tetragonal BTO, point defect Cu_Ti by HSE06 (remark: further charges may be stable; By its imaginary polar vibration the perfect crystal would distort at 0 K, and these numbers are for the undistorted form) → charge-state transition level (1-/2-) referenced to the VBM 0.52 eV, charge-state transition level (1-/2-) under the CBM 2.83 eV, charge-state transition level (2-/3-) referenced to the VBM 2.75 eV, charge-state transition level (2-/3-) under the CBM 0.60 eV
Cr₃Hf₂Ta₃C₈ in No. 10, +4.5% uniaxial strain along [001] by HISS → calculated band gap Eg 0.0 eV
CuFe(PO₄)₂ in No. 146 by r2SCAN+U → effective density of states in the valence band at 300 K 3.3e+20 cm^-3, energy offset ΔE to the next same-spin valence band 0.01 eV, magnitude of the VBM offset between spin channels 0.01 eV
La₅Si₃O₁₃ (10-11) in No. 176, terminated by half a layer of O, with La, O, half a layer of O and LaSiO beneath, from the bulk band edges by r2SCAN → surface ionization energy 2.5 eV
YCuIn4 in Cmcm by r2SCAN → ε2 at 3 eV excluding the intraband (Drude) term 16, ε2 at 5 eV excluding the intraband (Drude) term 5.0
SrMnOSe in No. 11 by r2SCAN+SOC → magnetocrystalline anisotropy constant 0.19 MJ/m³, magnetocrystalline energy 0.10 meV per magnetic atom
CaTeO3 in P21 by r2SCAN → K/G 1.46, vl 3.68 km s⁻¹, transverse speed of sound 2.20 km s⁻¹, mean sound speed 2.43 km s⁻¹, θD 281 K, amorphous limit of the lattice thermal conductivity 0.67 W/m-K
Fe₂NbV₃(PO₄)₆ in No. 1 by r2SCAN+U shifted to the HSE06 gap → calculated offset of the absorption onset above the band gap 0.07 eV, direct absorption edge (α = 10 μm⁻¹) 4.75 eV, linear absorption coefficient (direct transitions, 589 nm) 0.00 per μm, theoretical maximum power conversion efficiency of a 0.5 μm thick solar cell from direct absorption 8.3 %